Calculated properties

1. cubic MgYCu$_{4}$ (space group F$\bar{4}$3m, No. 216): HSE12s lowest Γ-point phonon frequency excluding acoustic modes (imaginary reported as negative) 112.3 cm-1
2. Ga5N3PAs (space group Imm2): PET-MAD-S 1.6 (machine-learned potential) lowest Γ-point phonon frequency excluding acoustic modes (imaginary reported as negative) 68.22 cm-1
3. tetragonal AgCuCdSiSe$_{4}$ (space group I$\bar{4}$, No. 82): LDA lowest Γ-point phonon frequency excluding acoustic modes (imaginary reported as negative) 35.33 cm-1
4. trigonal HfZrS$_{2}$Te$_{2}$ (space group P$\bar{3}$m1, No. 164): LDA lowest Γ-point phonon frequency excluding acoustic modes (imaginary reported as negative) 34.17 cm-1
5. Ti3TaN (space group Pm-3m): MACE-MPA-0 (machine-learned potential) lowest Γ-point phonon frequency excluding acoustic modes (imaginary reported as negative) 97.88 cm-1
6. orthorhombic Sc$_{2}$TiO$_{5}$ (space group Cmc2$_{1}$, No. 36): r2SCAN lowest Γ-point phonon frequency excluding acoustic modes (imaginary reported as negative) 45.77 cm-1
7. orthorhombic SrAl$_{2}$O$_{4}$ (space group Pnma, No. 62), pressure: 2.5 GPa: PBEsol lowest Γ-point phonon frequency excluding acoustic modes (imaginary reported as negative) 105.7 cm-1, average ε$_{∞}$ 3.685, static refractive index n(0) averaged over directions 1.919 [experiment: SrAl2O4 (P21) at ambient pressure: refractive index = 1.649 (at 589 nm, least principal value)]
8. trigonal MgMn$_{2}$O$_{8}$ (space group P$\bar{3}$m1, No. 164): optB88-vdW lowest Γ-point phonon frequency excluding acoustic modes (imaginary reported as negative) -51.79 cm-1
9. Br2ICl (space group C2/m), -1.5% biaxial strain in the (001) plane: rVV10 (remark: doubtful: it relaxed to a cell whose proportions differ from the given one's by over 8%) lowest Γ-point phonon frequency excluding acoustic modes (imaginary reported as negative) 32.47 cm-1
10. Mg3HgTe4 (space group P-43m), at 4 GPa: r2SCAN lowest Γ-point phonon frequency excluding acoustic modes (imaginary reported as negative) 19.99 cm-1, lattice thermal conductivity (κ$_{xx}$ + κ$_{yy}$ + κ$_{zz}$)/3 at 300 K 1.214 W/(m·K), mean phonon thermal conductivity κ$_{ph}$ at 300 K, excluding phonon-isotope scattering 1.225 W/(m·K)
11. orthorhombic GaIn$_{3}$As$_{4}$ (space group Pmn2$_{1}$, No. 31): PET-OMAD-S (machine-learned potential) lowest Γ-point phonon frequency excluding acoustic modes (imaginary reported as negative) 38.54 cm-1
12. orthorhombic Zr$_{4}$CN (space group Cmmm, No. 65), -1% biaxial strain parallel to (010): r2SCAN lowest Γ-point phonon frequency excluding acoustic modes (imaginary reported as negative) 65.55 cm-1
13. hexagonal Ru$_{5}$Ni (space group P$\bar{6}$m2, No. 187), +1.2% uniaxial deformation along [1$\bar{1}$00]: PET-OMat-S (machine-learned potential) lowest Γ-point phonon frequency excluding acoustic modes (imaginary reported as negative) 82.14 cm-1
14. rhombohedral CaIn$_{2}$SnO$_{6}$ (space group R3, No. 146), pressure: 12 GPa: r2SCAN lowest Γ-point phonon frequency excluding acoustic modes (imaginary reported as negative) 143.5 cm-1
15. tetragonal WNb$_{2}$Mo$_{3}$ (space group P4/mmm, No. 123): PBEsol lowest Γ-point phonon frequency excluding acoustic modes (imaginary reported as negative) 87.65 cm-1, basal-plane resistivity due to electron-phonon scattering at 300 K 4.306 μΩ-cm, ρ$_{c}$ (phonon-limited, 300 K) 5.454 μΩ-cm, EPC constant λ 0.257, conduction-electron mean free path at 300 K 17.42 nm
16. orthorhombic La$_{2}$P (space group Pnnm, No. 58): PBEsol lowest Γ-point phonon frequency excluding acoustic modes (imaginary reported as negative) 47.24 cm-1, EPC constant λ 0.603, conduction-electron mean free path at 300 K 2.205 nm